First-principles data

According to r2SCAN+D3(BJ), ZnK3F6 (No. 2) (biaxial ε∥ = +1.5%, (001) plane) (remark: doubtful: a missing or small moment may come from starting with too little spin, or none) has a density of states within about 0.2 eV of the Fermi level of 0.997 states/eV per atom.